Computed values

[r²SCAN] Nb₅Ru₁₀ZnB₄ (P4/m): free-carrier plasma frequency = 3.25 eV, square root of the mean-square Fermi velocity = 4.00 ×10⁵ m/s, ρ0 × λ = 19.9 ×10⁻¹⁶ Ω m², minimum plasma energy ħω_p = 2.15 eV, highest plasma frequency ωp in any direction = 4.74 eV, ρλ along the most favorable axis = 10.1 ×10⁻¹⁶ Ω m²
[r²SCAN] Li₆Mg₃Tl (P2₁/m): ρλ along the worst axis = 18.8 ×10⁻¹⁶ Ω m²
[PET-OMat-S (machine-learned potential)] In8NP7 (P-4m2): lowest optical phonon frequency at Γ (imaginary shown as negative) = 59.91 cm-1, lattice thermal conductivity (κxx + κyy + κzz)/3 at room temperature = 31.89 W/(m·K), lattice contribution to the thermal conductivity normal to the c axis at room temperature = 31.90 W/(m·K), κL along the c axis at room temperature = 31.87 W/(m·K), κl,avg (300 K, no isotope scattering) = 32.06 W/(m·K)
[r2SCAN with HSE06 band edges] LaBiCu₂O₂Se₂ (P4mm), point defect Eu_La: no. of unpaired e⁻ (charge 0) = 6, no. of unpaired e⁻ (charge -1) = 7
[r²SCAN] Nb₂VAuN (P4/mmm): theoretical Eg = 0.0 eV
[r2SCAN+U] FeP₃O₁₁ (C2/c): net spin moment = 0.0 μB per atom
[BEEF-vdW] TlHCl₂ (R3̄m): electron effective mass = 0.62 m0
[PBEsol + SOC] VWMo₆ (P4/mmm): EPC constant λ = 0.31, relative contribution of the three lowest phonon branches to λ = 12 %, Tc = 0.00 K, anisotropic Tc = 0.00 K, electronic heat capacity coefficient renormalised by electron-phonon coupling = 13 mJ/(K² mol of formula units), N(EF) for both spins = 0.51 per eV per atom
[r2SCAN+rVV10] VO₂Cl (Ima2): net spin moment = 0.0 μB per atom
[r²SCAN] NbNiAuAl (P4mm): real part of the relative permittivity at 633 nm = 3.7, imaginary dielectric function ε2(633 nm) = 18
[r2SCAN+rVV10] K₂TlGaBr₄ (P2/m): heat of formation = -1.3 eV atom⁻¹
[r²SCAN] melt-quenched amorphous (TiO₂)₀.₅₇₆(Nb₂O₅)₀.₁₇₆(SiO₂)₀.₁₆₅(WO₃)₀.₀₈₂ (remark: a learned potential made the glass): static relative permittivity = 19.691
[r2SCAN+rVV10] Ba₂Y₃S₆ (C2/m): CIELAB lightness L* = 41, redness (a*) = -1, CIELAB yellow-blue coordinate b* = -8, chroma C* = 8
[r2SCAN+rVV10 with HSE06 band edges] scandium oxide (110) with a rhenium(0001) overlayer: electron barrier height = 2.21 eV
[HSE] CdGaSbS (R3m), point defect V_Ga (remark: further charges may be stable): acceptor ionization energy (1−/0) = 0.03 eV, charge-state transition level (1−/0) under the CBM = 0.88 eV, charge-state transition level (2−/1−) referenced to the VBM = 0.72 eV, charge-state transition level (2−/1−) under the CBM = 0.19 eV
[r2SCAN+rVV10] K₃YNp₂Te₆ (C2/m): electric field gradient (EFG) Vzz at yttrium nuclei = -0.23 ×10²¹ V/m², asymmetry parameter of the electric field gradient at Y = 0.38